First-principles data

orthorhombic EuOCl (europium oxychloride) in Pmmn was studied in GGA-PBE, where its density equals 4.37 g/cm³, its energy above competing phases equals 52 meV/atom, its cohesive energy equals 4.71 eV/atom and its states at Fermi level equals 1.36 per eV per atom. Experimentally, EuOCl (P4/nmm) has a density of 6.42 g/cm³. tetragonal KNbF6 (potassium hexafluoroniobate) in P42/mcm was studied in r2SCAN meta-GGA, where its density equals 3.05 g/cm³, its energy above competing phases equals -36 meV/atom and its cohesive energy equals 4.97 eV/atom. Within r2SCAN+rVV10, trigonal PtSbTe in P3m1 is found to have a density of 10.14 g/cm³, a cohesive energy of 4.21 eV/atom and a states at Fermi level of 0.439 per eV per atom. NaMo3S3 in P63/m was studied in r2SCAN meta-GGA, where its density equals 4.96 g/cm³ and its cohesive energy equals 4.69 eV/atom. YAlO3 in Pnma was studied in r2SCAN meta-GGA, where its density equals 5.35 g/cm³, its energy above competing phases equals -2 meV/atom and its cohesive energy equals 6.89 eV/atom. In experiments on it, the density is 5.37 g/cm³ (perovskite, single crystal). monoclinic LiSbS2 in Cc was studied in r2SCAN+rVV10, where its density equals 3.79 g/cm³, its energy above competing phases equals 29 meV/atom and its cohesive energy equals 3.41 eV/atom. orthorhombic Be3Mg2F10 in Pmm2 was studied in GGA-PBE, where its density equals 1.22 g/cm³, its energy above competing phases equals 58 meV/atom and its cohesive energy equals 5.02 eV/atom. Within r2SCAN meta-GGA, spinel magnesium scandium selenide is found to have a density of 4.09 g/cm³, an energy above competing phases of -6 meV/atom and a cohesive energy of 4.67 eV/atom. Sc3B4 in Immm was studied in r2SCAN meta-GGA, where its density equals 3.53 g/cm³ and its cohesive energy equals 5.96 eV/atom. Within r2SCAN meta-GGA, Lu2Pd2Tl in P4/mbm is found to have a density of 12.15 g/cm³, a cohesive energy of 4.60 eV/atom and a states at Fermi level of 0.36 per eV per atom. hexagonal ZnY2Si3 in P-6m2 was studied in GGA-PBEsol, where its density equals 4.90 g/cm³ and its states at Fermi level equals 0.15 per eV per atom. Within r2SCAN meta-GGA, OsRhAl2 in I4/mmm is found to have a density of 10.82 g/cm³, a cohesive energy of 6.02 eV/atom and a states at Fermi level of 0.30 per eV per atom.